Calculated properties

Calculations on a vacancy–Ge defect pair (V_{N}–Ge_{Ga}) in GaN (gallium nitride) with HSE06 yield a (+2/+1) double donor level above the valence band of 2.19 eV, a (+2/+1) double donor level below the conduction band of 1.01 eV, a (+1/0) donor level above the valence band of 2.46 eV and a (+1/0) donor level below the conduction band of 0.74 eV.
Calculations on GaCrMoC [P-3m1] with PET-OMat-S (machine-learned potential) (remark: without LO-TO splitting) yield a maximum zone-center phonon frequency (no LO-TO splitting) of 635 cm⁻¹.
Calculations on BiBeCs4As [P21/m] (temperature: 300) with r2SCAN+rVV10 yield a c-axis lattice thermal conductivity at room temperature from the Boltzmann transport equation with r2SCAN of 0.46 W/m-K.
Calculations on Mn3Pt [P-4m2] with r2SCAN yield a wavenumber shift per unit pressure of the highest-lying mode of 3.2 cm-1/GPa, a mode Grüneisen parameter γ(ω_max) of 1.53, a min. Grüneisen γ (modes ≥ 50 cm-1) of 1.53 and a modulus of volume elasticity of 121 GPa. Experimentally, Mn3Pt (Pm-3m) has a bulk modulus of 111 GPa.
Calculations on ZrSrN2 [P4/nmm] with r2SCAN yield a dE_g/dP of -5.4 meV/GPa, a calculated volumetric deformation potential of the energy gap of 0.62 eV, a calculated change in the smallest direct energy gap per unit volumetric strain of 0.62 eV and a modulus of hydrostatic compression of 116 GPa.
With r2SCAN, we obtain for Ti8N5 [P-4m2] an incompressibility of 220 GPa.
Calculations on CrMn3O8 [P63mc] with r2SCAN+U yield an rms vibrational amplitude of manganese in the c direction at 298 K of 0.064 Å, a u_rms of Mn perpendicular to c at 298 K of 0.053 Å, an rms vibrational amplitude of chromium in the c direction at 298 K of 0.056 Å, a u_rms of Cr perpendicular to c at 298 K of 0.060 Å, an rms vibrational amplitude of oxygen in the c direction at 298 K of 0.071 Å and a u_rms of O perpendicular to c at 298 K of 0.067 Å.
With r2SCAN, we obtain for ordered Ga0.75Al0.25P [P-43m] an incompressibility of 88 GPa.
Calculations on SiTe (silicon monotelluride) [P-3m1] with r2SCAN+rVV10 yield a wavelength at the reflectance minimum of 410 nm and a reflectivity at the dip wavelength of 42 %.
Calculations on 3R-molybdenum ditelluride [R3m] with vdW-DF-cx yield a density of 7.83 g/cc and an energy relative to competing phases of 5 meV/atom. In the lab, MoTe2 (hexagonal, P63/mmc) shows a density of 7.7 g/cm³ (298 K).
With r2SCAN, we obtain for CdCuRbF6 [Imma] a me* (DOS) of 8.0 m₀, an effective DOS Nc (T = 300 K) of 5.7e+20 cm^-3, a spacing of the two lowest conduction bands in the spin channel of the CBM of 0.44 eV, an effective mass (holes) of 5.2 m₀, a hole density-of-states effective mass of 7.4 m₀ and an effective density of states at the valence band edge at room temperature of 5.1e+20 cm^-3.
With r2SCAN+rVV10, we obtain for La6GeSb2Te3 [C2/m] a DOS at EF with SOC of 0.38 per eV per atom.
With r2SCAN, we obtain for Ti4FeZn [P4/mmm] (remark: metallic, and in good metals electrons carry most of the heat) a Pugh's ductility index (B/G) of 2.06, a longitudinal sound velocity vL of 6.30 km s⁻¹, a transverse sound velocity of 3.42 km s⁻¹, an average elastic wave velocity vm of 3.82 km s⁻¹, a θ_Debye of 460 K and a minimum phonon thermal conductivity of 1.2 W/m-K.
With r2SCAN with HSE06 band edges, we obtain for interstitial Mg (Mg_{i}) in Mg2SrS3 [P-3m1] (growth conditions most conducive to defect formation) (remark: further charges may be stable) an E_form (EF at midgap) of 0.89 eV.
Calculations on O vacancy in monoclinic RbTaO3 [C2/m] (site 4i at 0.12 0 0.45) with HSE06 yield a (+2/+1) double donor level above the valence band of 3.84 eV, a (+2/+1) double donor level below the conduction band of 1.30 eV, a (+1/0) donor level above the valence band of 4.11 eV and a (+1/0) donor level below the conduction band of 1.02 eV.
Calculations on Cr4ScLuSi4 [C2/m] with PBEsol+DMFT at 600 K with a fixed double counting yield a magnetic-ion share of the DMFT DOS at the gap edge where that share is smaller (0 if gapless or if a wide band sets the gap) of 0.00 %.